First-principles data

crystal; symmetry; theory; result
orthorhombic PbSiGe2; Amm2, No. 38; r2SCAN+rVV10; "unit cell volume 417.0 Å³; number of atoms in the cell 16; volume per atom 26.06 Å³"
TiGeO4; Pnc2; SevenNet-0 (machine-learned potential); "unit cell volume 120.1 Å³; number of formula units Z 2"
monoclinic HfTiNbVO8; Pm, No. 6; PBEsol; "unit cell volume (Z = 1) 133.2 Å³; volume per atom 11.10 Å³"
tetragonal SnGe; I-4m2, No. 119; GFN1-xTB (tight binding); "volume of the conventional unit cell 113.1 Å³; number of formula units Z 2"